Na₅AmTaP₄ [Cc, #9]
functional: r2SCAN
per-atom electron population of the occupied Am(6d) states: 1.9
per-atom electron population of the occupied Am(5f) states: 6.8
occupied Am 5f band center relative to the valence band maximum: -0.30 eV
per-atom electron population of the occupied Ta(5d) states: 3.9
per-atom electron population of the occupied P(3p) states: 4.2
occupied P 3p band center relative to the valence band maximum: -2.54 eV

Ca₂FeAlPO₃ [P4/nmm, #129]
functional: r2SCAN
per-atom electron population of the occupied O(2p) states: 5.3
normalized first moment of the occupied O 2p projected density of states about E_F: -4.58 eV

palmierite-type Ba₃Nb₂O₈ [R3̄m, #166]
functional: r2SCAN
per-atom electron population of the occupied Ba(5p) states: 6.0
occupied Ba 5p band center relative to the valence band maximum: -10.04 eV
per-atom electron population of the occupied Nb(4d) states: 2.8
occupied Nb 4d band center relative to the valence band maximum: -2.40 eV
per-atom electron population of the occupied O(2p) states: 5.0
occupied O 2p band center relative to the valence band maximum: -1.27 eV

Sc3AsS2 [P-3m1]
functional: r2SCAN
per-atom electron population of the occupied S(3p) states: 4.8
normalized first moment of the occupied S 3p projected density of states about E_F: -5.56 eV